According to mBEEF, scheelite-type lutetium orthovanadate has a cell volume of 274.5 Å³ and a number of atoms in the cell of 24. At the PET-MAD-S 1.6+D3(BJ) (machine-learned potential) level, CaNaP (P-62m) shows a conventional cell volume of 197.8 Å³, a number of formula units Z of 3 and a volume per atom of 21.98 Å³. At the DFT (LDA) level, Cu2ScSi2 (I4/mmm) shows a unit cell volume (10 atoms) of 138.0 Å³. According to DFT-r2SCAN, VNi2P3 (Pmc21) has a unit-cell volume of 146.2 Å³ and a number of formula units Z of 2. At the MACE-MPA-0 (machine-learned potential) level, MgZn2S3 (R3m) shows a unit cell volume (hexagonal axes) of 382.2 Å³, a number of atoms in the cell of 18 and a volume per atom of 21.23 Å³. According to DFT-PBE, HgCdTe2 (P3m1) has a unit cell volume of 148.7 Å³ and a number of formula units Z of 1. At the DFT-r2SCAN level, Ir8Ca3B6 (Fmmm) shows a cell volume (Z = 4) of 925.5 Å³. At the DFT-PBEsol level, Ni2PdSi4 (R-3m) shows a unit cell volume (hexagonal axes, Z = 3) of 282.7 Å³.